DFT results

W2HfO8 (P2_13), Al-for-Hf substitution / r2SCAN with HSE06 band edges (remark: further charges may be stable) / no-phonon line energy for electron trapping by the defect in charge state 0 3.68 eV / relaxation energy E_rel (electron capture, initial charge 0) 1.60 eV / mean phonon energy ħω for electron capture at q = 0 60 meV / lower bound on the Huang–Rhys factor S for electron capture in charge state 0 26.7 / classical ΔE_b for nonradiative electron capture at charge 0 0.68 eV / peak emission energy E_em for electron capture at charge 0 (if radiative) 2.08 eV
wolframite-type TaScO4, +1% uniaxial strain parallel to [100] / r2SCAN+D3(BJ) / frequency of the lowest Γ-point optical mode (negative values denote imaginary frequencies) 116.4 cm⁻¹ / direction-averaged optical dielectric constant 4.667 / isotropically averaged refractive index n(λ → ∞) 2.160